First-principles data

| compound | symmetry | system | method | result | lab value |
|---|---|---|---|---|---|
| B3 beryllium sulphide | - | - | evGW0 | calculated band gap Eg 4.92 eV | band gap = 5.5 eV |
| 4H-carborundum | - | H-on-C substitution, site 2a at 0 0 0.19 | DD-RSH-CAM | emission bandwidth at 300 K for hole capture by a center of charge 0 0.45 eV | - |
| ScZrTaO6 | P42nm | -1.2% biaxial strain in the (001) plane | DFT (r2SCAN) | energy relative to the unstrained structure 4.058 meV atom⁻¹; average in-plane stress (tensile positive) -4.508 GPa | - |
| Ta2V4C3P3 | C2/c | - | DFT (r2SCAN) | real part of the relative permittivity at 633 nm 2.5; imaginary permittivity ε″ at 633 nm 21 | - |
| Ta3BC3 | Imm2 | - | DFT (r2SCAN) | density 13.28 g/cm3; average distance from each atom to its closest neighbor 1.958 angstrom; a 2.981 angstrom; unit-cell edge length b 3.075 angstrom; c-axis lattice parameter 16.08 angstrom; average Ta-site bond length (first coordination sphere) 2.515 angstrom | - |
| CrPd14In | P4/mmm | - | DFT (r2SCAN) | Cr 3d electron count per atom (filled states) 4.7; centre of gravity of the occupied Cr 3d states with respect to the Fermi energy -1.81 eV; Pd 4d electron count per atom (filled states) 9.3; centre of gravity of the occupied Pd 4d states with respect to the Fermi energy -2.55 eV; In 5s electron count per atom (filled states) 1.1; centre of gravity of the occupied In 5s states with respect to the Fermi energy -6.56 eV | - |
| Sr2LaIn2Sb4 | C2/m | - | r2SCAN+rVV10 | Sb 5p partial density of states at the Fermi level per eV per Sb atom 0.25 | - |
| LiSrC3O3N3 | C2/c | - | DFT (r2SCAN) | C 2p electron count per atom (filled states) 1.7; normalized first moment of the occupied C 2p projected density of states about the VBM -6.01 eV; O 2p electron count per atom (filled states) 4.9; normalized first moment of the occupied O 2p projected density of states about the VBM -2.79 eV; N 2p electron count per atom (filled states) 3.9; normalized first moment of the occupied N 2p projected density of states about the VBM -3.09 eV | - |